DFT results

Q: What does r²SCAN give for TiWCr$_{2}$N$_{2}$ (P4mm)?
A: The unit-cell volume is 62.35 Å³, the number of atoms in the cell is 6 and the volume per atom is 10.39 Å³.

Task: estimate the HSE result for BaCrO4 (I41/a).
Answer: unit-cell volume (24 atoms) 377.5 Å³ and volume per atom 15.73 Å³

Task: estimate the r²SCAN result for Li5AgCu (Imm2).
Answer: unit-cell volume 220.8 Å³ and number of atoms in the cell 14

Task: estimate the r²SCAN result for AgRe2O8 (P-4m2).
Answer: unit-cell volume (Z = 1) 223.0 Å³

Task: estimate the GGA-PBEsol result for BaHCl$_{2}$ (P2/m).
Answer: unit-cell volume (Z = 2) 190.7 Å³

Q: What does r2SCAN+U give for Li2W(PO4)2 (P21/c)?
A: The unit-cell volume is 305.0 Å³ and the number of formula units Z is 2.

Task: estimate the r²SCAN result for MgNi2As2 (Fmmm).
Answer: unit-cell volume 307.4 Å³, number of formula units Z 4 and volume per atom 15.37 Å³

Q: What does r2SCAN+U give for KCoO$_{2}$ (Pna2$_{1}$)?
A: The unit-cell volume (16 atoms) is 244.6 Å³.